Computed values

Within r2SCAN+rVV10, Cs2DyLuS4 in P-3m1 is found to have a hole mass (in the ab plane) of 0.75 m_e and a hole mass (along c) of 16 m_e. Within DFT-r2SCAN, YPdF7 in P21/c is found to have a hole mass (at 16° from the normal to the bc plane) of 4.1 m_e, a hole mass (along b) of 7.9 m_e and a hole mass (at 16° from c) of 11 m_e. monoclinic FrSrAsO₄ in P2₁/m was studied in DFT-r2SCAN, where its hole mass (along b) equals 6.8 m_e and its hole mass (at 7° from a) equals 13 m_e. triclinic C₈H₁₉NO₈ in P1̄ was studied in r2SCAN+rVV10, where its hole mass (at 6° from a) equals 34 m_e and its hole mass (at 11° from b) equals 46 m_e. Within DFT-r2SCAN, monoclinic SrMg₃GeN₄ in Cm is found to have a hole mass (along b) of 0.52 m_e and a hole mass (at 4° from a) of 5.3 m_e. Within r2SCAN+rVV10, Rb4LaAc3S8 in R-3m is found to have a hole mass (in the ab plane) of 2.0 m_e and a hole mass (along c) of 5.1 m_e. Within r2SCAN+rVV10, monoclinic K₂Ac₂NpS₆ in C2/m is found to have a hole mass (along b) of 3.0 m_e, a hole mass (at 2° from a) of 5.7 m_e and a hole mass (at 2° from the normal to the ab plane) of 37 m_e. Ba2GeO2Te2 in P21/m was studied in r2SCAN+rVV10, where its hole mass (along b) equals 0.49 m_e and its hole mass (at 2° from c) equals 3.2 m_e. Within r2SCAN+U, rhombohedral Pr₃Mn₂Sb₃O₁₄ in R3̄m is found to have a hole mass (in the ab plane) of 13 m_e and a hole mass (along c) of 4.7 m_e. tetragonal CsICl₃ in I4/mmm was studied in r2SCAN+rVV10, where its hole mass (in the ab plane) equals 0.31 m_e. Within DFT-r2SCAN, Bi2Cu2O2TeSe in P4mm is found to have a hole mass (in the ab plane) of 0.39 m_e and a hole mass (along c) of 6.7 m_e. monoclinic Bi₁₄O₁₆(SeO₄)₅ in C2 was studied in DFT-r2SCAN, where its hole mass (along b) equals 6.6 m_e, its hole mass (at 21° from the normal to the ab plane) equals 7.9 m_e and its hole mass (at 9° from [10−1]) equals 10 m_e. Within DFT-r2SCAN, rhombohedral AgInS₂ in R3m is found to have a hole mass (in the ab plane) of 0.77 m_e and a hole mass (along c) of 0.94 m_e. monoclinic Ga₂SeS₂ in Cc was studied in DFT-r2SCAN, where its hole mass (at 7° from c) equals 0.52 m_e, its hole mass (at 7° from the normal to the bc plane) equals 3.0 m_e and its hole mass (along b) equals 5.4 m_e. Within r2SCAN+U, trigonal NaZnVF₆ in P3̄1c is found to have a hole mass (in the ab plane) of 44 m_e. Within r2SCAN+rVV10, hexagonal LaCeH₂I₄ in P6̄m2 is found to have a hole mass (in the ab plane) of 11 m_e. Within r2SCAN+rVV10, C5H4NBr3 in C2/m is found to have a hole mass (along b) of 0.85 m_e, a hole mass (along a) of 2.2 m_e and a hole mass (normal to the ab plane) of 7.4 m_e. triclinic PbC₁₂N₄H₁₀Br₂ in P1̄ was studied in r2SCAN+rVV10, where its hole mass (at 15° from the normal to the bc plane) equals 1.6 m_e, its hole mass (at 18° from [1−1−1]) equals 3.6 m_e and its hole mass (at 12° from [01−1]) equals 11 m_e. tetragonal PN₄H₈At in P4/nbm was studied in r2SCAN+rVV10, where its hole mass (in the ab plane) equals 7.6 m_e and its hole mass (along c) equals 0.53 m_e. Within r2SCAN+rVV10, triclinic C₁₆H₁₆O₂S in P1̄ is found to have a hole mass (at 11° from [10−1]) of 11 m_e and a hole mass (at 20° from a) of 20 m_e. triclinic C₁₄H₁₄N₁₂O₆Zn in P1̄ was studied in r2SCAN+rVV10, where its hole mass (at 7° from [101]) equals 4.6 m_e, its hole mass (at 9° from [1−1−1]) equals 11 m_e and its hole mass (at 14° from [110]) equals 38 m_e. Within DFT-r2SCAN, monoclinic Zn(N₃)₂ in C2 is found to have a hole mass (along b) of 1.5 m_e, a hole mass (at 7° from the normal to the ab plane) of 1.7 m_e and a hole mass (at 7° from a) of 5.5 m_e. orthorhombic CsIn₂Cl₃ in Pmc2₁ was studied in r2SCAN+rVV10, where its hole mass (along c) equals 1.4 m_e, its hole mass (along a) equals 2.8 m_e and its hole mass (along b) equals 4.5 m_e. Within DFT-r2SCAN, monoclinic K₂GeSi₆O₁₅ in Cc is found to have a hole mass (along b) of 7.0 m_e and a hole mass (at 4° from c) of 8.6 m_e. Within DFT-r2SCAN, Cu2MgSiSe3S in Cm is found to have a hole mass (along a) of 0.91 m_e, a hole mass (along b) of 1.0 m_e and a hole mass (normal to the ab plane) of 1.1 m_e. Within r2SCAN+rVV10, PbCl2-type BaBrCl in Pnma is found to have a hole mass (along c) of 1.2 m_e, a hole mass (along b) of 2.1 m_e and a hole mass (along a) of 3.5 m_e. Within r2SCAN+rVV10, hexagonal CsTbS₂ in P6₃/mmc is found to have a hole mass (in the ab plane) of 0.88 m_e and a hole mass (along c) of 10 m_e. Within DFT-r2SCAN, monoclinic VMo₂S₄ in C2/c is found to have a hole mass (at 12° from the normal to the ab plane) of 1.1 m_e, a hole mass (along b) of 1.2 m_e and a hole mass (at 12° from a) of 5.9 m_e. Within r2SCAN+rVV10, Ba5Bi4 in Cmce is found to have a hole mass (along c) of 0.36 m_e, a hole mass (along b) of 0.56 m_e and a hole mass (along a) of 4.2 m_e. CuClF2 in P-1 was studied in r2SCAN+rVV10, where its hole mass (at 5° from a) equals 1.1 m_e and its hole mass (at 5° from the normal to the ac plane) equals 2.0 m_e. monoclinic K₃Pm₂BiSe₆ in C2/m was studied in r2SCAN+rVV10, where its hole mass (along a) equals 1.2 m_e, its hole mass (along b) equals 1.3 m_e and its hole mass (normal to the ab plane) equals 9.8 m_e. Within r2SCAN+rVV10, orthorhombic Rb₂TeS in Pnma is found to have a hole mass (along a) of 1.2 m_e, a hole mass (along b) of 1.4 m_e and a hole mass (along c) of 7.0 m_e.